First-principles data

FeAuO2 (space group R-3m, No. 166) was studied in SevenNet-0 (machine-learned potential), where its unit cell volume (hexagonal axes) equals 155.4 Å³ and its number of formula units Z equals 3.
Within PET-OMAD-S (machine-learned potential), TiSb2 (space group I4/mcm, No. 140) is found to have a unit cell volume (Z = 4) of 252.5 Å³.
Within DFT (PBE), PdCs2I6 (space group I4/mmm, No. 139) is found to have a unit cell volume (Z = 2) of 794.2 Å³.
GaHg2CuTe2S2 (space group P1, No. 1) was studied in r²SCAN+D3(BJ)-ATM, where its unit cell volume equals 207.0 Å³ and its number of formula units Z equals 1.
W3Ta2Mo (space group Amm2, No. 38) was studied in EAM (force field), where its unit cell volume (12 atoms) equals 197.2 Å³.
Within DFT (PBEsol), Zr4RuGa (space group P4/mcc) is found to have a unit cell volume of 236.4 Å³ and a number of formula units Z of 2.
Co2SmB2 (space group I4/mmm, No. 139) was studied in DFT (PBEsol), where its unit cell volume (Z = 2) equals 122.1 Å³ and its volume per atom equals 12.21 Å³.
Within GFN1-xTB (tight binding), Mo2W2S7Se (space group P3m1, No. 156) (remark: doubtful: it relaxed to a cell whose proportions differ from the given one's by over 8%) is found to have a unit cell volume of 210.5 Å³ and a number of formula units Z of 1.
Within r²SCAN+U, Cu2SiO4 (space group I41/amd, No. 141) is found to have a unit cell volume (Z = 4) of 269.1 Å³.
BiAu3La3SbPH3 (space group R3, No. 146) was studied in SevenNet-0+D3(BJ) (machine-learned potential), where its unit cell volume (hexagonal axes, Z = 3) equals 706.8 Å³ and its volume per atom equals 19.63 Å³.
Within r2SCAN meta-GGA, TiSiC2 (space group R3m, No. 160) is found to have a unit cell volume (hexagonal axes, Z = 3) of 140.5 Å³.
Within r2SCAN meta-GGA, Rb2P3N3 (space group Fmmm) is found to have a unit cell volume (Z = 4) of 814.0 Å³.
PuSb (space group Fm-3m) was studied in r2SCAN meta-GGA, where its unit cell volume equals 253.3 Å³ and its number of atoms in the cell equals 8.
MoTi (space group Cmmm, No. 65) was studied in r2SCAN meta-GGA, where its unit cell volume (Z = 2) equals 63.23 Å³.
Within r²SCAN+U+rVV10, MnK3Br5 (space group P63/mcm, No. 193) is found to have a unit cell volume of 536.0 Å³ and a number of atoms in the cell of 18.
Hf3Nb2Pt (space group Cmmm) was studied in SevenNet-l3i5 (machine-learned potential), where its unit cell volume equals 233.9 Å³ and its number of atoms in the cell equals 12.
Within r2SCAN meta-GGA, Ba2AsBr (space group R-3m, No. 166) is found to have a unit cell volume (hexagonal axes, 12 atoms) of 467.8 Å³.
AuPtLaMg (space group R3m, No. 160) was studied in r²SCAN+SOC, where its unit cell volume (hexagonal axes) equals 267.9 Å³ and its number of atoms in the cell equals 12.
Within DFT (PBE), HgZn3S4 (space group P3m1) is found to have a unit cell volume (8 atoms) of 174.0 Å³.
Au4H4SeS3 (space group Cm) was studied in HSE06+D3(BJ), where its unit cell volume equals 432.2 Å³ and its number of atoms in the cell equals 24.
Au3V (space group P4/mmm, No. 123) was studied in r²SCAN+rVV10, where its unit cell volume (Z = 1) equals 66.24 Å³.
Cs3Ac2NpSe6 (space group C2/m) was studied in r²SCAN+rVV10, where its unit cell volume equals 883.7 Å³ and its number of formula units Z equals 2.
Within PET-MAD-S 1.6+D3(BJ) (machine-learned potential), PbCaF4 (space group P4/nmm, No. 129) is found to have a unit cell volume (12 atoms) of 183.3 Å³ and a volume per atom of 15.27 Å³.
Within DFT (PBE), Al8In2P5Sb2As3 (space group Cm, No. 8) is found to have a unit cell volume of 973.2 Å³ and a number of atoms in the cell of 40.